{"compound": "strontium zinc platinum oxide Sr3ZnPtO6", "space_group": "R-3c", "system": "V_{O} center, at the allowed chemical potentials that minimize its formation energy", "method": "r2SCAN with HSE06 band edges", "remark": "further charges may be stable", "defect formation enthalpy with the Fermi energy at midgap [eV]": 1.54}
{"compound": "lead zirconium titanium oxide Pb3ZrTi2O9", "space_group": "Cm", "system": "V_{Ti} center, 2a site, fractional coordinates 0.65, 0, 0.17, growth limit where the defect forms most readily", "method": "r2SCAN with HSE06 band edges", "remark": "further charges may be stable", "defect formation enthalpy with the Fermi energy at midgap [eV]": 0.52}
{"compound": "cubic scandium oxide", "system": "V_{O} center, at the allowed chemical potentials that minimize its formation energy", "method": "r2SCAN with HSE06 band edges", "defect formation enthalpy with the Fermi energy at midgap [eV]": -1.12}
{"compound": "gallium aluminum telluride GaAlTe3", "space_group": "Cc", "system": "V_{Ga} center, at the allowed chemical potentials that minimize its formation energy", "method": "r2SCAN+rVV10 with HSE06 band edges", "defect formation enthalpy with the Fermi energy at midgap [eV]": 1.25}
{"compound": "AgInTeSe", "space_group": "Cc", "system": "In_{Ag} center, at the allowed chemical potentials that minimize its formation energy", "method": "r2SCAN+rVV10 with HSE06 band edges", "remark": "further charges may be stable", "defect formation enthalpy with the Fermi energy at midgap [eV]": 0.62}
{"compound": "RbBe2P3O10", "space_group": "C2/c", "system": "Al_{Be} center, at the allowed chemical potentials that minimize its formation energy", "method": "r2SCAN with HSE06 band edges", "defect formation enthalpy with the Fermi energy at midgap [eV]": 0.78}
{"compound": "mercury cadmium selenide HgCd3Se4", "space_group": "P-43m", "system": "Cd_{i} center, at the allowed chemical potentials that minimize its formation energy", "method": "r2SCAN+rVV10 with HSE06 band edges", "remark": "further charges may be stable", "defect formation enthalpy with the Fermi energy at midgap [eV]": 0.75}
{"compound": "chalcopyrite CuInS2", "space_group": "I-42d", "system": "Mg on Cu's site, in the growth that favours it most", "method": "r2SCAN with HSE06 band edges", "defect formation enthalpy with the Fermi energy at midgap [eV]": 0.07}
{"compound": "orthorhombic Y2TiO5", "space_group": "Pnma", "system": "Cl on O's site, site 4c at 0.49 0.25 0.11, in the growth that favours it most", "method": "r2SCAN with HSE06 band edges", "remark": "further charges may be stable", "defect formation enthalpy with the Fermi energy at midgap [eV]": 0.07}
{"compound": "Tm4O4(BO3)Cl", "space_group": "P21/c", "system": "interstitial O, in the growth that favours it most", "method": "r2SCAN with HSE06 band edges", "defect formation enthalpy with the Fermi energy at midgap [eV]": 0.89}
{"compound": "MgHg2CdTe4", "space_group": "I-42m", "system": "Co on Mg's site, in the growth that favours it most", "method": "r2SCAN+rVV10 with HSE06 band edges", "defect formation enthalpy with the Fermi energy at midgap [eV]": 0.33}
{"compound": "Ba3Sr3Sb2N2", "space_group": "P63/mmc", "system": "V_{Ba} center, at the allowed chemical potentials that minimize its formation energy", "method": "r2SCAN+rVV10 with HSE06 band edges", "defect formation enthalpy with the Fermi energy at midgap [eV]": 1.31}
{"compound": "Bi2OS2", "space_group": "P4/nmm", "system": "V_{O} center, at the allowed chemical potentials that minimize its formation energy", "method": "r2SCAN+rVV10 with HSE06 band edges", "remark": "further charges may be stable", "defect formation enthalpy with the Fermi energy at midgap [eV]": -0.01}
{"compound": "B1 magnesium selenide", "system": "Li_{Mg} center, at the allowed chemical potentials that minimize its formation energy", "method": "r2SCAN with HSE06 band edges", "remark": "further charges may be stable", "defect formation enthalpy with the Fermi energy at midgap [eV]": -0.22}
{"compound": "melilite-type strontium zinc silicate", "system": "Si_{Zn} center, at the allowed chemical potentials that minimize its formation energy", "method": "r2SCAN with HSE06 band edges", "remark": "further charges may be stable", "defect formation enthalpy with the Fermi energy at midgap [eV]": -0.01}
{"compound": "hafnium tetraiodide", "space_group": "C2/c", "system": "Ta_{Hf} center, at the allowed chemical potentials that minimize its formation energy", "method": "r2SCAN+rVV10 with HSE06 band edges", "defect formation enthalpy with the Fermi energy at midgap [eV]": 2.00}